DyCo₄B (P6/mmm) by r2SCAN (remark: 4f moments left out; the magnetic order is undecided) -> magnetic moment 4.84 μB per formula unit
NaSnAs (R3m) by r²SCAN+rVV10 -> magnetic moment 0.00 μB per formula unit
NiHfTe₂ (P3m1) by r2SCAN -> magnetic moment 0.00 μB per formula unit
FePdPt (P3m1) by r2SCAN (remark: the magnetic order is undecided) -> magnetic moment 0.00 μB per formula unit